DFT results

## Ca7Pb6La2Ge6Si3O34 (P-6)
r2SCAN, harmonic, at constant volume results
C_v (r2SCAN, harmonic, T = 298 K): 1108 J/(mol K)

## SrZn2O3 (Cmc21)
r2SCAN, harmonic, at constant volume results
C_v (r2SCAN, harmonic, T = 298 K): 124.2 J/(mol K)

## BaSn3 (P63/mmc)
r2SCAN, harmonic, at constant volume results
C_v (r2SCAN, harmonic, T = 298 K): 98.4 J/(mol K)

## LiSi3As3 (C2/m), element: Li
r2SCAN+rVV10, harmonic, at constant volume results
C_v (r2SCAN, harmonic, T = 298 K): 150.5 J/(mol K)

## Al2GeS (I-42d), element: Al
r2SCAN+rVV10, harmonic, at constant volume results
C_v (r2SCAN, harmonic, T = 298 K): 87.2 J/(mol K)

## Sc2TcCu (Fm-3m)
r2SCAN, harmonic, at constant volume results
C_v (r2SCAN, harmonic, T = 298 K): 93.6 J/(mol K)

## β-tantalum heminitride (Ta2N)
r2SCAN, harmonic, at constant volume results
C_v (r2SCAN, harmonic, T = 298 K): 60.9 J/(mol K)
measured: Ta2N (P63/mmc): heat capacity = 67.8 J/(mol K) (300 K, bulk material)

## dialuminium titanium pentaoxide (Al2TiO5) (P-1)
r2SCAN, harmonic, at constant volume results
C_v (r2SCAN, harmonic, T = 298 K): 132.8 J/(mol K)
measured: Al2TiO5 (Cmcm): heat capacity = 130 J/(mol K) (ceramic, 298 K)

## Sr4Al6O12Te sodalite
r2SCAN, harmonic, at constant volume results
C_v (r2SCAN, harmonic, T = 298 K): 414 J/(mol K)

## lanthanum copper oxyselenide (LaCuOSe) (P4/nmm), element: Cu
r2SCAN, harmonic, at constant volume results
C_v (r2SCAN, harmonic, T = 298 K): 91.6 J/(mol K)

## trifluorosulfonium tetrafluoroborate ((SF3)(BF4)) (R3m)
r2SCAN+rVV10, harmonic, at constant volume results
C_v (r2SCAN, harmonic, T = 298 K): 155.7 J/(mol K)

## Ac3Zn2Si4 (C2/m)
r2SCAN+rVV10, harmonic, at constant volume results
C_v (r2SCAN, harmonic, T = 298 K): 207.9 J/(mol K)

## K5Au4Cd4 (I4/m)
r2SCAN, harmonic, at constant volume results
C_v (r2SCAN, harmonic, T = 298 K): 320 J/(mol K)

## Co3Mn10N13 (C2/m)
r2SCAN, harmonic, at constant volume results
C_v (r2SCAN, harmonic, T = 298 K): 525 J/(mol K)

## Hg4TeS3 (Pmn21)
r2SCAN+rVV10, harmonic, at constant volume results
C_v (r2SCAN, harmonic, T = 298 K): 190.4 J/(mol K)

## Zn3InAlO6 (R3m)
r2SCAN, harmonic, at constant volume results
C_v (r2SCAN, harmonic, T = 298 K): 209 J/(mol K)

## Ti8C2N3 (R-3m), element: Ti
r2SCAN, harmonic, at constant volume results
C_v (r2SCAN, harmonic, T = 298 K): 240 J/(mol K)

## ScPt7 (Fm-3m)
r2SCAN, harmonic, at constant volume results
C_v (r2SCAN, harmonic, T = 298 K): 192.8 J/(mol K)

## Er3Ni2Ga4 (P-6)
r2SCAN, harmonic, at constant volume results
C_v (r2SCAN, harmonic, T = 298 K): 216.0 J/(mol K)

## Ni3PtZn4 (P4/mmm)
r2SCAN, harmonic, at constant volume results
C_v (r2SCAN, harmonic, T = 298 K): 188.0 J/(mol K)

## Hf2ReB2 (P4/mbm)
r2SCAN, harmonic, at constant volume results
C_v (r2SCAN, harmonic, T = 298 K): 100.5 J/(mol K)

## W5Si6 (I4/mmm)
r2SCAN, harmonic, at constant volume results
C_v (r2SCAN, harmonic, T = 298 K): 239 J/(mol K)

## MgZn2Te3 (Cc)
r2SCAN+rVV10, harmonic, at constant volume results
C_v (r2SCAN, harmonic, T = 298 K): 142.8 J/(mol K)

## Ti2Os2Ir2ZnSi (R-3m), element: Zn
r2SCAN, harmonic, at constant volume results
C_v (r2SCAN, harmonic, T = 298 K): 182.4 J/(mol K)